{"compound": "Ti4VC2N3", "space_group": "R3m", "method": "DFT (LDA)", "remark": "doubtful: it includes the strain energy of another functional's geometry", "formation energy per atom [eV/atom]": -1.70}
{"compound": "La2MgZn4Ge3", "space_group": "P-4m2", "method": "DFT-r2SCAN", "formation energy per atom [eV/atom]": -0.51}